First-principles data

GeSi2N4 [Pm] was studied in GFN1-xTB (tight binding), where its unit-cell volume (Z = 2) equals 165.4 Å³ and its volume per atom equals 11.82 Å³.

rhombohedral MgCrCl$_6$ [R$\bar{3}$] was studied in PBEsol, where its cell volume (hexagonal axes, Z = 3) equals 497.5 Å³ and its volume per atom equals 20.73 Å³.

orthorhombic LuMn$_2$O$_5$ [Pbam] was studied in r2SCAN+U, where its volume of the conventional unit cell equals 341.1 Å³, its number of formula units Z equals 4 and its volume per atom equals 10.66 Å³.

ordered In0.75Al0.25Bi [R3m, no. 160] was studied in rMS-RPBEl, where its cell volume V (hexagonal axes, 24 atoms) equals 901.6 Å³ and its volume per atom equals 37.57 Å³.

tetragonal Ca$_5$Au$_2$Sb [I4/mcm] was studied in r2SCAN+rVV10, where its unit cell volume (32 atoms) equals 908.8 Å³ and its volume per atom equals 28.40 Å³.

Cu2HgSnSeTe3 [Cm] was studied in r²SCAN, where its cell volume V (Z = 2) equals 461.0 Å³.

Within PBEsol, KCaScF6 [P-6] is found to have a conventional cell volume of 108.9 Å³ and a number of atoms in the cell of 9.

trigonal Na$_4$Ti$_5$O$_{12}$ [P$\bar{3}$] was studied in r²SCAN, where its volume of the unit cell (21 atoms) equals 233.3 Å³.

Within r²SCAN, monoclinic LaGa [P2$_1$/m] is found to have a unit cell volume (4 atoms) of 112.3 Å³.

tetragonal Pb$_4$SbAsBr$_2$ [I$\bar{4}$m2] was studied in r²SCAN, where its volume of the conventional unit cell equals 526.4 Å³ and its number of formula units Z equals 2.

Within PBEsol, monoclinic FeNiB$_2$ [P2$_1$/m] is found to have a conventional cell volume (Z = 2) of 61.41 Å³ and a volume per atom of 7.676 Å³.

Within WC, tetragonal LaNbO$_4$ [I4$_1$/amd] is found to have a unit cell volume (24 atoms) of 393.3 Å³.

rhombohedral BiRuFe$_2$O$_6$ [R3] was studied in PBE, where its unit cell volume (hexagonal axes, Z = 3) equals 355.7 Å³ and its volume per atom equals 11.86 Å³.

Within vdW-DF3-opt2, cubic perovskite KMnF$_3$ is found to have a unit-cell volume (Z = 1) of 73.05 Å³ and a volume per atom of 14.61 Å³.

Within r2SCAN+rVV10, cubic MgAu$_2$Al [Fm$\bar{3}$m] is found to have a volume of the unit cell (16 atoms) of 263.3 Å³.

trigonal Sc$_2$CoAgSn$_2$ [P3m1] was studied in r2SCAN+rVV10, where its conventional cell volume (6 atoms) equals 118.6 Å³ and its volume per atom equals 19.77 Å³.